ThU3C4 (space group Cmmm) by r2SCAN meta-GGA => unit-cell volume 262.2 Å³, number of formula units Z 2, volume per atom 16.39 Å³
C6H10Cl4N4Ni (space group P-1) by HSE06+D3 => conventional cell volume (25 atoms) 309.7 Å³
FeCo4Ni7 (space group P-1, No. 2) by SevenNet-0 (machine-learned potential) => unit cell volume (Z = 1) 131.8 Å³, volume per atom 10.98 Å³
Nb2W5 (space group C2/m, No. 12) by DFT (PBE) => unit cell volume (14 atoms) 233.5 Å³
Ag2TeO2 (space group P-1) by r²SCAN+rVV10 => cell volume 329.4 Å³, number of formula units Z 4, volume per atom 16.47 Å³
Au (space group Fm-3m) by r2SCAN meta-GGA => conventional cell volume (4 atoms) 70.14 Å³
NbNiSi2 (space group P4/nmm) by DFT (PBEsol) => unit-cell volume (8 atoms) 108.2 Å³
SbSeBr (space group P63mc) by rev-vdW-DF2 => volume of the conventional unit cell (Z = 2) 180.7 Å³